MgVO₅P (P1̄)
functional: r2SCAN+U
bulk over shear modulus: 1.76
longitudinal sound speed: 7.80 km/s
transverse sound speed: 4.43 km/s
mean sound speed: 4.93 km/s
Debye temperature: 657 K
minimum lattice thermal conductivity: 1.9 W/(m K)

SnAgTeO₆ (C2/c)
functional: DFT (r2SCAN)
bulk over shear modulus: 2.29
longitudinal sound speed: 4.88 km/s
transverse sound speed: 2.57 km/s
mean sound speed: 2.87 km/s
Debye temperature: 364 K
minimum lattice thermal conductivity: 1.0 W/(m K)